Calculated properties

BeHgS₂ [P4̄m2] by CAM-B3LYP → theoretical band gap E_g 4.78 eV
BSi₂Sb [I4̄2d] by hybrid DFT (HSE06) (remark: doubtful) → theoretical band gap E_g 0.24 eV
Al₄SiO₈ [C2/m], -3.6% biaxial strain in the (001) plane by hybrid DFT (HSE06) → theoretical band gap E_g 7.20 eV [experiment: unstrained Al4SiO8 (mullite, Pbam): band gap 7.7 eV (single crystal, electron energy loss)]
KAgSiAs₂ [Cmme] by hybrid DFT (HSE06) → theoretical band gap E_g 0.93 eV
MnCoNiZn [F4̄3m] by DFT (r2SCAN) → theoretical band gap E_g 0.00 eV
HgTeS2 [C2/m] by RS-DDH → theoretical band gap E_g 0.96 eV
SrPa₄O₁₀ [I4/mmm] by hybrid DFT (HSE06) → theoretical band gap E_g 0.00 eV
In₃AlSe₆ [R3], +0.75% biaxial strain in the (0001) plane by r2SCAN-L → theoretical band gap E_g 0.00 eV